DFT results

## Ca2Sb2O6(O2) [P-1]
DFT (r2SCAN) results
elastic modulus c44: 28.0 GPa
elastic modulus c55: 33.9 GPa
elastic modulus c66: 53.5 GPa
elastic modulus c14: -11.9 GPa
elastic modulus c15: 17.5 GPa
elastic modulus c16: -23.2 GPa

## Y3Rh3InSn2 [Amm2]
DFT (r2SCAN) results
elastic modulus c44: 28.3 GPa
elastic modulus c55: 55.1 GPa
elastic modulus c66: 52.3 GPa

## HgTiO3 [R-3c]
DFT (r2SCAN) results
elastic modulus c11: 352 GPa
elastic modulus c12: 166 GPa
elastic modulus c13: 139 GPa
elastic modulus c33: 279 GPa
elastic modulus c44: 84.2 GPa
elastic modulus c14: -10.6 GPa

## C13H14CdCl2N2 [P2/c]
r²SCAN+rVV10 results
elastic modulus c44: 7.6 GPa
elastic modulus c55: 6.6 GPa
elastic modulus c66: 10.5 GPa
elastic modulus c15: -1.4 GPa
elastic modulus c25: 0.3 GPa
elastic modulus c35: -1.0 GPa

## FeCoB [Pmma]
DFT (r2SCAN) results
elastic modulus c44: 206 GPa
elastic modulus c55: 144 GPa
elastic modulus c66: 192 GPa

## SrZnV(PO4)2 [P-1]
r²SCAN+U results
elastic modulus c11: 188 GPa
elastic modulus c12: 62.6 GPa
elastic modulus c13: 60.7 GPa
elastic modulus c22: 117 GPa
elastic modulus c23: 65.5 GPa
elastic modulus c33: 148 GPa

## MnFe3N4 [I-42m]
DFT (r2SCAN) results
elastic modulus c11: 200 GPa
elastic modulus c12: 139 GPa
elastic modulus c13: 134 GPa
elastic modulus c33: 218 GPa
elastic modulus c44: 69.5 GPa
elastic modulus c66: 70.6 GPa

## C12H18MnO14S2 [P-1]
r²SCAN+U+rVV10 results
elastic modulus c45: 5.9 GPa
elastic modulus c46: 4.2 GPa
elastic modulus c56: 2.1 GPa